## trigonal Cs3Cd2PuBr9 (space group No. 164)
r2SCAN+rVV10 results
shortest Cd–Br distance: 2.75 Å
shortest Pu–Br distance: 2.88 Å
shortest Cs–Br distance: 3.90 Å

## monoclinic La3CuSe6 (space group No. 11)
r2SCAN+rVV10 shifted to the HSE06 gap results
calculated onset energy in excess of the band gap E_g: 0.13 eV
photon energy hν at the 10 per micron onset of direct absorption: 2.02 eV
ideal solar conversion efficiency of a 0.5 micron thick PV cell without phonon-assisted absorption: 23.6 %

## orthorhombic YTa2CrC4 (space group No. 63)
DFT (r2SCAN) results
magnetic moment: 0.00 μ_B/atom

## amorphous iron-niobium-titanium-boron (67 at.% Fe, 7 at.% Nb, 7 at.% Ti and 19 at.% B)
DFT (r2SCAN) results
remark: a learned potential made the glass
mass density: 7.238 g/cc
energy of formation: -0.007 eV/atom